DFT results

DFT-r2SCAN gives face-centered cubic hafnium a number of interstitial electrons per formula unit of 0.03.
DFT-r2SCAN gives Ni6PbY12 [Im-3, #204] a number of interstitial electrons per formula unit of 1.36.
DFT-r2SCAN gives Mg9Pt4Y11 [Cmmm, #65] a number of interstitial electrons per formula unit of 0.57.
r2SCAN+rVV10 gives Ba5P2Sb [I4/mcm, #140] a number of interstitial electrons per formula unit of 0.16.
DFT-r2SCAN gives hcp erbium metal a number of interstitial electrons per formula unit of 0.02.
DFT-r2SCAN gives LaMgSi [I4/mmm, #139] a number of interstitial electrons per formula unit of 0.09.
r2SCAN+rVV10 gives Ca2Sb [I4/mmm, #139] a number of interstitial electrons per formula unit of 0.42.
r2SCAN+rVV10 gives Ba8S4Se3 [C2/m, #12] a number of interstitial electrons per formula unit of 0.43.
DFT-r2SCAN predicts that Sc4MgCu3 [Pmmm] has a number of interstitial electrons per formula unit of 0.72.
r2SCAN+rVV10 gives Ca6NP2 [P2_1/c, #14] a number of interstitial electrons per formula unit of 0.93.
DFT-r2SCAN predicts that Y5Al2Sb [I4/mcm] has a number of interstitial electrons per formula unit of 0.19.
DFT-r2SCAN predicts that Au2Er5Sb [I4/mcm, #140] has a number of interstitial electrons per formula unit of 0.13.
DFT-r2SCAN predicts that BaCa2LaNi [P4/mmm, #123] has a number of interstitial electrons per formula unit of 0.22.
r2SCAN+rVV10 gives AsCa2 [I4/mmm, #139] a number of interstitial electrons per formula unit of 0.41.
DFT-r2SCAN predicts that Sc6In2C [Fm-3m] has a number of interstitial electrons per formula unit of 0.66.
r2SCAN+rVV10 gives Ca2Co [C2/m, #12] a number of interstitial electrons per formula unit of 0.04.